Computed values

cubic SrCl2 (111) on trigonal HfS2 (0001), coincidence cell 2; r²SCAN+rVV10 with HSE06 band edges; valence-band edge of SrCl2 above that of HfS2 -1.27 eV; conduction-band edge of SrCl2 above that of HfS2 3.53 eV
cubic ScN (100) on cubic antiperovskite Na3OCl (100); r²SCAN+rVV10 with HSE06 band edges; valence-band edge of ScN above that of Na3OCl 3.00 eV; conduction-band edge of ScN above that of Na3OCl 0.258 eV
rhombohedral BaTiO3 (11-20) on hexagonal InGaO3 (11-20); r²SCAN+rVV10 with HSE06 band edges; valence-band edge of BaTiO3 above that of InGaO3 0.37 eV; conduction-band edge of BaTiO3 above that of InGaO3 0.74 eV
Fm-3m SrO(100) on Fm-3m LiCl(100), fit 2; r²SCAN+rVV10 with HSE06 band edges; valence-band edge of SrO above that of LiCl 2.68 eV; conduction-band edge of SrO above that of LiCl -0.436 eV
cubic SrCl2 (110) on trigonal La2O3 (0001); r²SCAN+rVV10 with HSE06 band edges; valence-band edge of SrCl2 above that of La2O3 -1.16 eV; conduction-band edge of SrCl2 above that of La2O3 0.218 eV
cubic CaSe (100) on cubic PbSe (100); r²SCAN+rVV10 with HSE06 band edges; valence-band edge of CaSe above that of PbSe -1.11 eV
rhombohedral CdCl2 (0001) on trigonal Ag2BaS2 (0001); r²SCAN+rVV10 with HSE06 band edges; valence-band edge of CdCl2 above that of Ag2BaS2 -3.61 eV; conduction-band edge of CdCl2 above that of Ag2BaS2 -0.732 eV
P42/mnm SnO2(110) on 4H SiC(10-10); r²SCAN+rVV10 with HSE06 band edges; valence-band edge of SnO2 above that of SiC -2.14 eV; conduction-band edge of SnO2 above that of SiC -2.42 eV
rhombohedral CrCl3 (0001) on layered LiNbO2 (0001); r²SCAN+rVV10 with HSE06 band edges; valence-band edge of CrCl3 above that of LiNbO2 -2.94 eV; conduction-band edge of CrCl3 above that of LiNbO2 -1.38 eV
Pm-3m CsPbF3(110) on F-43m ZnSe(110); r²SCAN+rVV10 with HSE06 band edges; valence-band edge of CsPbF3 above that of ZnSe -0.34 eV
I-42m Cu2WS4(001) on Pm-3m SrTiO3(100); r²SCAN+rVV10 with HSE06 band edges; valence-band edge of Cu2WS4 above that of SrTiO3 0.0372 eV; conduction-band edge of Cu2WS4 above that of SrTiO3 -0.996 eV
orthorhombic NiFe2O4 (100) [spinel (110)] on cubic Cu3TaSe4 (110); r²SCAN+rVV10 with HSE06 band edges; valence-band edge of NiFe2O4 above that of Cu3TaSe4 -1.06 eV; conduction-band edge of NiFe2O4 above that of Cu3TaSe4 -0.94 eV
cubic CdSe (110) on cubic BAs (110); r²SCAN+rVV10 with HSE06 band edges; valence-band edge of CdSe above that of BAs -1.22 eV; conduction-band edge of CdSe above that of BAs -1.59 eV
hexagonal WSe2 (0001) on orthorhombic ScAlN2 (010) [wurtzite (10-10)], coincidence cell 2; r²SCAN+rVV10 with HSE06 band edges; valence-band edge of WSe2 above that of ScAlN2 -0.0892 eV; conduction-band edge of WSe2 above that of ScAlN2 -2.88 eV
zinc-blende BN (110) on cubic RbH (100); r²SCAN+rVV10 with HSE06 band edges; valence-band edge of BN above that of RbH -3.47 eV; conduction-band edge of BN above that of RbH -1.58 eV
orthorhombic RuP2 (001) on monoclinic HfZrO4 (102) [ferroelectric hafnia (210)], coincidence cell 3; r²SCAN+rVV10 with HSE06 band edges; valence-band edge of RuP2 above that of HfZrO4 3.71 eV; conduction-band edge of RuP2 above that of HfZrO4 -0.962 eV